Calculated properties

When Cs$_{3}$B$_{12}$H$_{12}$I (R$\bar{3}$m) is calculated with r²SCAN, the B–H nearest-neighbor distance is 1.20 Å, the Cs–H nearest-neighbor distance is 3.18 Å and the H–I nearest-neighbor distance is 3.66 Å.

When ZnAg$_{3}$Sr$_{2}$ (Fmmm) is calculated with r²SCAN, the Ag–Zn nearest-neighbor distance is 2.62 Å and the Sr–Ag nearest-neighbor distance is 3.38 Å.